DFT results

We ran r2SCAN+rVV10 on PtGeO4 (C2/m, No. 12) (at 600 K) and found that its median MFP of heat-carrying phonons is 45 nm, its median vg of heat-carrying phonons is 4.0 km/s and its median lifetime of the phonons responsible for heat conduction is 12 ps.